{"formula": "GaIn₃O₆", "sg": "R3̄", "xc": "r2SCAN", "bulk modulus [GPa]": 178}
{"formula": "I₈Na₆V", "sg": "Fm3̄m", "xc": "r2SCAN + spin-orbit coupling", "orbital moments (spins along c, V) [μB]": 0.015, "orbital moments (spins along a, V) [μB]": 0.015}
{"formula": "Au₆HfY", "sg": "Pmm2", "xc": "r2SCAN", "theoretical band gap [eV]": 0.00}
{"formula": "B₃NTi₃", "sg": "Cmcm", "xc": "r2SCAN", "density [g/cm³]": 4.79, "energy above competing phases [meV/atom]": 20, "cohesive energy [eV/atom]": 6.63, "states at Fermi level [per eV per atom]": 0.28}
{"formula": "Pb4Bi2Te7", "sg": "R-3m", "xc": "r2SCAN+rVV10", "electrons per atom (filled shells, Pb 6s)": 1.9, "band centre from the valence band top (filled shells, Pb 6s) [eV]": -7.67, "electrons per atom (filled shells, Pb 6p)": 1.8, "electrons per atom (filled shells, Bi 6s)": 2.0, "band centre from the valence band top (filled shells, Bi 6s) [eV]": -10.88, "electrons per atom (filled shells, Bi 6p)": 2.6}
{"formula": "Al₃In₂SnSr₅", "sg": "P6̄m2", "xc": "r2SCAN", "remark": "metallic, and in good metals electrons carry most of the heat", "bulk over shear modulus": 1.75, "longitudinal sound speed [km/s]": 3.89, "transverse sound speed [km/s]": 2.22, "mean sound speed [km/s]": 2.47, "Debye temperature [K]": 236, "minimum lattice thermal conductivity [W/(m K)]": 0.48}
{"formula": "Sr4PtCu3", "sg": "Pmm2", "xc": "r2SCAN", "elastic constant (C11) [GPa]": 58.9, "elastic constant (C12) [GPa]": 23.8, "elastic constant (C13) [GPa]": 24.2, "elastic constant (C22) [GPa]": 65.7, "elastic constant (C23) [GPa]": 24.1, "elastic constant (C33) [GPa]": 42.9}
{"formula": "TiGeO4", "sg": "P21/c", "case": "N on O's site, site 4e at 0.35 0.7 0.66, in the growth that favours it most", "xc": "r2SCAN with HSE06 band edges", "formation energy with Fermi level at valence band top (charge +1) [eV]": 2.52, "formation energy with Fermi level at valence band top (charge 0) [eV]": 2.73, "formation energy with Fermi level at valence band top (charge -1) [eV]": 4.46}